formula, space group, method, calculated band gap [eV]
Zn2GeS4, No. 82, HSE06 hybrid DFT, 3.11